compound	method	remark	result
amorphous silicon boron oxynitride (Si0.78B0.22O1.47N0.28)	r2SCAN+rVV10	a learned potential made the glass	specific heat capacity in the harmonic approximation at 500 K 1.01 J g⁻¹ K⁻¹; specific heat capacity in the harmonic approximation at 600 K 1.08 J g⁻¹ K⁻¹
a-SiCNH (atomic ratio Si:C:N:H = 35:11:33:21, ρ = 2.658 g/cm³)	r2SCAN+rVV10	a learned potential made the glass	specific heat capacity in the harmonic approximation at 100 K 0.178 J g⁻¹ K⁻¹; specific heat capacity in the harmonic approximation at 150 K 0.345 J g⁻¹ K⁻¹; specific heat capacity in the harmonic approximation at 200 K 0.506 J g⁻¹ K⁻¹; specific heat capacity in the harmonic approximation at 250 K 0.652 J g⁻¹ K⁻¹; specific heat capacity in the harmonic approximation at 300 K 0.778 J g⁻¹ K⁻¹; specific heat capacity in the harmonic approximation at 400 K 0.972 J g⁻¹ K⁻¹
a-Ge0.4Sb0.26Se0.2Te0.14	r2SCAN+rVV10	a learned potential made the glass	specific heat capacity in the harmonic approximation at 100 K 0.196 J g⁻¹ K⁻¹; specific heat capacity in the harmonic approximation at 150 K 0.228 J g⁻¹ K⁻¹; specific heat capacity in the harmonic approximation at 200 K 0.242 J g⁻¹ K⁻¹; specific heat capacity in the harmonic approximation at 250 K 0.250 J g⁻¹ K⁻¹; specific heat capacity in the harmonic approximation at 300 K 0.254 J g⁻¹ K⁻¹; specific heat capacity in the harmonic approximation at 400 K 0.258 J g⁻¹ K⁻¹
non-crystalline Ge31S36Te33	r2SCAN+rVV10	a learned potential made the glass	specific heat capacity in the harmonic approximation at 500 K 0.318 J g⁻¹ K⁻¹; specific heat capacity in the harmonic approximation at 600 K 0.321 J g⁻¹ K⁻¹
a-SiBCH (atomic ratio Si:B:C:H = 62:18:5:15, ρ = 2.402 g/cm³)	r2SCAN+rVV10	a learned potential made the glass	specific heat capacity in the harmonic approximation at 100 K 0.296 J g⁻¹ K⁻¹; specific heat capacity in the harmonic approximation at 150 K 0.475 J g⁻¹ K⁻¹; specific heat capacity in the harmonic approximation at 200 K 0.622 J g⁻¹ K⁻¹; specific heat capacity in the harmonic approximation at 250 K 0.735 J g⁻¹ K⁻¹; specific heat capacity in the harmonic approximation at 300 K 0.821 J g⁻¹ K⁻¹; specific heat capacity in the harmonic approximation at 400 K 0.938 J g⁻¹ K⁻¹
a-Si0.81Y0.13La0.06Ox	r2SCAN+rVV10	a learned potential made the glass	specific heat capacity in the harmonic approximation at 500 K 0.799 J g⁻¹ K⁻¹; specific heat capacity in the harmonic approximation at 600 K 0.848 J g⁻¹ K⁻¹
a-Se0.77Si0.23	r2SCAN+rVV10	a learned potential made the glass	specific heat capacity in the harmonic approximation at 500 K 0.357 J g⁻¹ K⁻¹; specific heat capacity in the harmonic approximation at 600 K 0.361 J g⁻¹ K⁻¹
a-Se0.92Sn0.08	r2SCAN+rVV10	a learned potential made the glass	specific heat capacity in the harmonic approximation at 100 K 0.222 J g⁻¹ K⁻¹; specific heat capacity in the harmonic approximation at 150 K 0.259 J g⁻¹ K⁻¹; specific heat capacity in the harmonic approximation at 200 K 0.276 J g⁻¹ K⁻¹; specific heat capacity in the harmonic approximation at 250 K 0.285 J g⁻¹ K⁻¹; specific heat capacity in the harmonic approximation at 300 K 0.290 J g⁻¹ K⁻¹; specific heat capacity in the harmonic approximation at 400 K 0.296 J g⁻¹ K⁻¹
amorphous Sn59Al25Ga16 oxide	r2SCAN+rVV10	a learned potential made the glass	specific heat capacity in the harmonic approximation at 100 K 0.165 J g⁻¹ K⁻¹; specific heat capacity in the harmonic approximation at 150 K 0.257 J g⁻¹ K⁻¹; specific heat capacity in the harmonic approximation at 200 K 0.332 J g⁻¹ K⁻¹; specific heat capacity in the harmonic approximation at 250 K 0.390 J g⁻¹ K⁻¹; specific heat capacity in the harmonic approximation at 300 K 0.434 J g⁻¹ K⁻¹; specific heat capacity in the harmonic approximation at 400 K 0.491 J g⁻¹ K⁻¹
a-S0.63Se0.24P0.13	r2SCAN+rVV10	a learned potential made the glass	specific heat capacity in the harmonic approximation at 500 K 0.548 J g⁻¹ K⁻¹; specific heat capacity in the harmonic approximation at 600 K 0.556 J g⁻¹ K⁻¹
amorphous Al51Hf26Y23 oxide	r2SCAN+rVV10	a learned potential made the glass	specific heat capacity in the harmonic approximation at 500 K 0.534 J g⁻¹ K⁻¹; specific heat capacity in the harmonic approximation at 600 K 0.556 J g⁻¹ K⁻¹
a-Zr0.36Hf0.26Al0.23Y0.15Ox	r2SCAN+rVV10	a learned potential made the glass	specific heat capacity in the harmonic approximation at 100 K 0.157 J g⁻¹ K⁻¹; specific heat capacity in the harmonic approximation at 150 K 0.245 J g⁻¹ K⁻¹; specific heat capacity in the harmonic approximation at 200 K 0.315 J g⁻¹ K⁻¹; specific heat capacity in the harmonic approximation at 250 K 0.368 J g⁻¹ K⁻¹; specific heat capacity in the harmonic approximation at 300 K 0.407 J g⁻¹ K⁻¹; specific heat capacity in the harmonic approximation at 400 K 0.457 J g⁻¹ K⁻¹
amorphous Si50B45Ti5 oxide	r2SCAN+rVV10	a learned potential made the glass; the cells have voids	specific heat capacity in the harmonic approximation at 100 K 0.292 J g⁻¹ K⁻¹; specific heat capacity in the harmonic approximation at 150 K 0.440 J g⁻¹ K⁻¹; specific heat capacity in the harmonic approximation at 200 K 0.569 J g⁻¹ K⁻¹; specific heat capacity in the harmonic approximation at 250 K 0.681 J g⁻¹ K⁻¹; specific heat capacity in the harmonic approximation at 300 K 0.778 J g⁻¹ K⁻¹; specific heat capacity in the harmonic approximation at 400 K 0.932 J g⁻¹ K⁻¹
a-SnSiOx (Sn:Si = 72:28)	r2SCAN+rVV10	a learned potential made the glass	specific heat capacity in the harmonic approximation at 100 K 0.173 J g⁻¹ K⁻¹; specific heat capacity in the harmonic approximation at 150 K 0.258 J g⁻¹ K⁻¹; specific heat capacity in the harmonic approximation at 200 K 0.327 J g⁻¹ K⁻¹; specific heat capacity in the harmonic approximation at 250 K 0.380 J g⁻¹ K⁻¹; specific heat capacity in the harmonic approximation at 300 K 0.422 J g⁻¹ K⁻¹; specific heat capacity in the harmonic approximation at 400 K 0.478 J g⁻¹ K⁻¹
amorphous zirconium-titanium-oxygen (16.7 at.% Zr, 16.7 at.% Ti and 66.7 at.% O)	r2SCAN+rVV10	a learned potential made the glass	specific heat capacity in the harmonic approximation at 500 K 0.652 J g⁻¹ K⁻¹; specific heat capacity in the harmonic approximation at 600 K 0.676 J g⁻¹ K⁻¹
a-In0.51Ge0.29W0.2Ox	r2SCAN+rVV10	a learned potential made the glass	specific heat capacity in the harmonic approximation at 100 K 0.167 J g⁻¹ K⁻¹; specific heat capacity in the harmonic approximation at 150 K 0.240 J g⁻¹ K⁻¹; specific heat capacity in the harmonic approximation at 200 K 0.296 J g⁻¹ K⁻¹; specific heat capacity in the harmonic approximation at 250 K 0.338 J g⁻¹ K⁻¹; specific heat capacity in the harmonic approximation at 300 K 0.370 J g⁻¹ K⁻¹; specific heat capacity in the harmonic approximation at 400 K 0.413 J g⁻¹ K⁻¹
a-Zr0.6Mg0.4Ox	r2SCAN+rVV10	a learned potential made the glass	specific heat capacity in the harmonic approximation at 500 K 0.644 J g⁻¹ K⁻¹; specific heat capacity in the harmonic approximation at 600 K 0.665 J g⁻¹ K⁻¹
a-Hf0.33Al0.25La0.23Ti0.19Ox	r2SCAN+rVV10	a learned potential made the glass	specific heat capacity in the harmonic approximation at 500 K 0.452 J g⁻¹ K⁻¹; specific heat capacity in the harmonic approximation at 600 K 0.468 J g⁻¹ K⁻¹
a-Si0.5K0.29P0.21Ox	r2SCAN+rVV10	a learned potential made the glass	specific heat capacity in the harmonic approximation at 100 K 0.327 J g⁻¹ K⁻¹; specific heat capacity in the harmonic approximation at 150 K 0.460 J g⁻¹ K⁻¹; specific heat capacity in the harmonic approximation at 200 K 0.567 J g⁻¹ K⁻¹; specific heat capacity in the harmonic approximation at 250 K 0.655 J g⁻¹ K⁻¹; specific heat capacity in the harmonic approximation at 300 K 0.729 J g⁻¹ K⁻¹; specific heat capacity in the harmonic approximation at 400 K 0.841 J g⁻¹ K⁻¹
amorphous Al90Y10	DFT-r2SCAN	a learned potential made the glass; some cells are partly ordered	specific heat capacity in the harmonic approximation at 500 K 0.725 J g⁻¹ K⁻¹; specific heat capacity in the harmonic approximation at 600 K 0.733 J g⁻¹ K⁻¹
a-Se0.65Ge0.25Ga0.1	r2SCAN+rVV10	a learned potential made the glass	specific heat capacity in the harmonic approximation at 500 K 0.319 J g⁻¹ K⁻¹; specific heat capacity in the harmonic approximation at 600 K 0.321 J g⁻¹ K⁻¹
a-SiBCH (atomic ratio Si:B:C:H = 35:11:46:8, ρ = 2.698 g/cm³)	r2SCAN+rVV10	a learned potential made the glass	specific heat capacity in the harmonic approximation at 100 K 0.149 J g⁻¹ K⁻¹; specific heat capacity in the harmonic approximation at 150 K 0.322 J g⁻¹ K⁻¹; specific heat capacity in the harmonic approximation at 200 K 0.495 J g⁻¹ K⁻¹; specific heat capacity in the harmonic approximation at 250 K 0.653 J g⁻¹ K⁻¹; specific heat capacity in the harmonic approximation at 300 K 0.787 J g⁻¹ K⁻¹; specific heat capacity in the harmonic approximation at 400 K 0.988 J g⁻¹ K⁻¹
amorphous As25S75	r2SCAN+rVV10	a learned potential made the glass	specific heat capacity in the harmonic approximation at 100 K 0.315 J g⁻¹ K⁻¹; specific heat capacity in the harmonic approximation at 150 K 0.404 J g⁻¹ K⁻¹; specific heat capacity in the harmonic approximation at 200 K 0.461 J g⁻¹ K⁻¹; specific heat capacity in the harmonic approximation at 250 K 0.496 J g⁻¹ K⁻¹; specific heat capacity in the harmonic approximation at 300 K 0.519 J g⁻¹ K⁻¹; specific heat capacity in the harmonic approximation at 400 K 0.544 J g⁻¹ K⁻¹
a-Si0.62La0.38Ox	r2SCAN+rVV10	a learned potential made the glass	specific heat capacity in the harmonic approximation at 100 K 0.205 J g⁻¹ K⁻¹; specific heat capacity in the harmonic approximation at 150 K 0.298 J g⁻¹ K⁻¹; specific heat capacity in the harmonic approximation at 200 K 0.371 J g⁻¹ K⁻¹; specific heat capacity in the harmonic approximation at 250 K 0.429 J g⁻¹ K⁻¹; specific heat capacity in the harmonic approximation at 300 K 0.476 J g⁻¹ K⁻¹; specific heat capacity in the harmonic approximation at 400 K 0.544 J g⁻¹ K⁻¹